Ga₂Ni₄LuLa [P6̄m2] by HSE06 -> unit cell volume 134.9 Å³, number of atoms in the cell 8, volume per atom 16.86 Å³
Ni21Al2B6 [Fm-3m] by PBE -> unit cell volume (116 atoms) 1139 Å³, volume per atom 9.820 Å³
Al₄ScCuO₈ [R3m] by SevenNet-0 (machine-learned potential) -> unit cell volume (hexagonal axes, 42 atoms) 423.1 Å³
Ra4BiP3H4 [R3m] by PET-MAD-S 1.6 (machine-learned potential) -> unit cell volume (hexagonal axes, 36 atoms) 1020 Å³